Compound & Space group & Method & Conventional cell volume [Å³] & Number of formula units Z & Volume per atom [Å³] \\
\hline
BaPd$_{2}$O$_{3}$ & I4$_{1}$/amd & r2SCAN & 378.5 & 4 & 15.77 \\